Calculated properties

When HfTeH2 [R-3m] is calculated with optB88-vdW, the unit cell volume (hexagonal axes, Z = 6) is 355.1 Å³.
When Pt3Rh4Ni2 [C2/m] is calculated with r2SCAN, the cell volume is 247.5 Å³ and the number of formula units Z is 2.
When Pb2Ge5C [P3m1] is calculated with PBE, the conventional cell volume is 204.2 Å³ and the number of formula units Z is 1.
We ran r2SCAN on Ca2HfSnO6 [R3] and found that its unit-cell volume (hexagonal axes, Z = 3) is 403.5 Å³.
We ran PBE on HgPbSe2 [R-3m] and found that its cell volume V (hexagonal axes, Z = 3) is 325.3 Å³.
We ran r2SCAN on Zr8C7O2 [P-3m1] and found that its cell volume (Z = 1) is 217.6 Å³.
We ran LAK on TaCaNO2 [I4/mcm] and found that its cell volume is 248.5 Å³, its number of atoms in the cell is 20 and its volume per atom is 12.42 Å³.
When gamma-Ti3O5 [C2/c] is calculated with r2SCAN+U, the unit cell volume is 348.8 Å³ and the number of atoms in the cell is 32.
When LaGaTe2 [P21/m] is calculated with r2SCAN, the conventional cell volume (8 atoms) is 239.5 Å³.
When Ru2LaLiO6 [Imm2] is calculated with MACE-MPA-0 (machine-learned potential), the conventional cell volume is 233.1 Å³ and the number of formula units Z is 2.
When BiAgSe2 [P6_3mc] is calculated with r2SCAN+rVV10, the cell volume (Z = 2) is 196.6 Å³ and the volume per atom is 24.57 Å³.
When rock-salt ZrC is calculated with PBE, the unit cell volume is 104.5 Å³, the number of formula units Z is 4 and the volume per atom is 13.06 Å³.
When PbRh2Mg [Fm-3m] is calculated with r2SCAN, the unit cell volume is 261.8 Å³ and the number of atoms in the cell is 16.
When ZnSiSb2 [R3m] is calculated with PBE, the unit cell volume (hexagonal axes, Z = 3) is 343.2 Å³.
When GdRbO2 [R-3m] is calculated with r2SCAN, the unit cell volume (hexagonal axes) is 212.6 Å³ and the number of atoms in the cell is 12.
We ran r2SCAN on ThSiO4 [Ia-3d] and found that its cell volume V is 1922 Å³ and its number of formula units Z is 24.
We ran r2SCAN on IrFe2 [C2/m] and found that its unit cell volume is 156.1 Å³, its number of formula units Z is 4 and its volume per atom is 13.01 Å³.
When CrSc2S4 [C2/m] is calculated with r2SCAN, the unit cell volume is 280.6 Å³, the number of atoms in the cell is 14 and the volume per atom is 20.05 Å³.
We ran MACE-MPA-0 (machine-learned potential) on AlCu2Co3Ni6 [Immm] and found that its unit cell volume is 270.4 Å³ and its number of formula units Z is 2.
When Zn2Cu4La [I4/mmm] is calculated with PBEsol, the unit cell volume is 209.2 Å³, the number of formula units Z is 2 and the volume per atom is 14.94 Å³.
We ran MACE-MPA-0+D3(BJ) (machine-learned potential) on GeO2 [Cc] and found that its cell volume V is 393.9 Å³, its number of atoms in the cell is 24 and its volume per atom is 16.41 Å³.
When Sc6YNI12 [R-3] is calculated with r2SCAN+rVV10, the conventional cell volume (hexagonal axes, 60 atoms) is 1889 Å³.
When HfSH2 [R3m] is calculated with r2SCAN, the volume of the unit cell (hexagonal axes) is 131.5 Å³, the number of formula units Z is 3 and the volume per atom is 10.96 Å³.
When Mg2SrBaSi2 [P4mm] is calculated with BEEF-vdW, the volume of the conventional unit cell is 163.3 Å³, the number of atoms in the cell is 6 and the volume per atom is 27.22 Å³.
When WHfCSi [R3m] is calculated with PBEsol, the unit cell volume (hexagonal axes, 12 atoms) is 168.0 Å³.
We ran rev-vdW-DF2 on BaGe2 [P-3m1] and found that its volume of the unit cell (Z = 1) is 83.42 Å³.
We ran PET-OMat-S (machine-learned potential) on InLi2Ce [P4/mmm] (remark: doubtful: it relaxed to a cell whose proportions differ from the given one's by over 8%) and found that its volume of the conventional unit cell (4 atoms) is 89.10 Å³.
When CaTiO3 [Pm-3m] is calculated with PBE+SOC, the unit cell volume (5 atoms) is 58.72 Å³.
We ran r2SCAN on Ti4AlC2O [P-6m2] and found that its unit cell volume is 94.84 Å³, its number of atoms in the cell is 8 and its volume per atom is 11.86 Å³.
We ran PBEsol on Ir3CoTi4La2 [Amm2] and found that its unit cell volume is 378.4 Å³ and its number of formula units Z is 2.
When AlGa3N2As2 [Pmm2] is calculated with PBEsol, the volume of the conventional unit cell is 129.5 Å³, the number of formula units Z is 1 and the volume per atom is 16.19 Å³.
When WTiCN [I4_1md] is calculated with vdW-DF2, the volume of the conventional unit cell (16 atoms) is 172.7 Å³.